Computed values

## rhombohedral Hf3N8TiZr3 in R-3m, rhombohedral
r2SCAN meta-GGA results
DOS at EF: 0.25 per eV per atom

## Li2B6O9F2 in Cc, interstitial F
r²SCAN with HSE06 band edges results
ZPL position for electron capture by a center of charge 0: 6.04 eV
Franck–Condon relaxation energy on electron trapping by the 0 charge state: 1.90 eV
average phonon energy ⟨ħω⟩ for electron trapping at a defect of charge 0: 110 meV
lower bound on the electron–phonon coupling strength (Huang–Rhys S) for electron capture at defect charge 0: 17.3
classical activation energy for non-radiative electron capture by a centre of charge 0: 2.26 eV
vertical emission energy for radiative electron capture by the 0 state: 4.14 eV

## Tc3Cu on amorphous HfO2
r²SCAN with HSE06 band edges results
remark: a learned potential made the glass; doubtful
p-type SBH: 3.796 eV

## Cs2Ba2PuO6 in C2/m
r²SCAN shifted to the HSE06 gap results
calculated absorption edge offset above Eg: 0.00 eV
energy at which direct absorption first reaches 10 per micrometre: 4.15 eV
α at 589 nm (direct transitions only): 0.00 per μm
theoretical maximum power conversion efficiency of a 0.5 μm thick solar cell from direct absorption: 3.7 %

## monoclinic Ca2P2S6 in C2/m, monoclinic
HSE06 hybrid DFT results
calculated band gap of the monolayer: 3.75 eV

## tetragonal Al2Rh4YZn in P4/mmm, tetragonal
r2SCAN meta-GGA results
4d orbital population per Y atom (occupied states): 2.2
mean energy of the filled yttrium 4d states measured from the Fermi level: -3.25 eV
4d orbital population per Rh atom (occupied states): 8.5
mean energy of the filled rhodium 4d states measured from the Fermi level: -2.56 eV
3d orbital population per Zn atom (occupied states): 10
mean energy of the filled zinc 3d states measured from the Fermi level: -7.10 eV

## monoclinic BBa2Ir2Si2 in C2/m, monoclinic
r2SCAN meta-GGA results
calculated energy band gap: 0.0 eV

## cubic CuFeNiRh in F-43m, cubic
r2SCAN meta-GGA results
volume per atom: 12 Å³ per atom